Mn₃Zn₂MgO₈ (No. 1) / r2SCAN+U / formation energy -2.0 eV per atom
In₄CuPd (No. 97) / r2SCAN / formation energy -0.2 eV per atom
LuTaN2O (Ima2) / WC (remark: doubtful: it includes the strain energy of another functional's geometry) / formation energy -2.2 eV per atom
Cu₄Ni₂Ca (No. 139) / r2SCAN / formation energy 0.0 eV per atom